Computed values

1. Li3ReH8 [Cm]: DFT-r2SCAN energy above hull (E_hull) 0.0 meV/atom, E_coh 2.92 eV/atom, crystal density 3.61 g/cm3, SOC-corrected formation energy -0.328 eV/atom
2. A-type La₂O₃, Sr incorporated on the La sublattice: PBE0 ε(0/-1) − Ev 0.87 eV
3. beta-GeS2 [P21/c], (001) surface: r2SCAN+rVV10 surface energy σ 0.1 J m-2
4. NiO₂H [Cm]: r2SCAN+U bulk modulus 112 GPa
5. AlMg(101) surface [P4/mmm]: r2SCAN+rVV10 surface energy σ 0.8 J m-2
6. monolayer Mg(OH)₂ stacked on monolayer PtSSe: r2SCAN+rVV10 with HSE06 band edges ΔEc (Mg(OH)₂ relative to PtSSe) 2.82 eV
7. I4̄2d AgAlTe₂(110)/P4̄m2 InGaSb₂(112) [zincblende (110)] interface, lattice match 2: r2SCAN+rVV10 with HSE06 band edges (remark: not checked against measurements) ΔEv (AgAlTe₂ relative to InGaSb₂) -0.90 eV, ΔEc (AgAlTe₂ relative to InGaSb₂) 0.95 eV
8. β-In0.25Ga1.75O3/β-Al1.5In0.5O3 on β-Al1.5In0.5O3(001): a dielectric-dependent hybrid+SOC (remark: this method failed a lab check: barrier for holes) ΔEv (β-In₀.₂₅Ga₁.₇₅O₃ relative to β-Al₁.₅In₀.₅O₃) 0.295 eV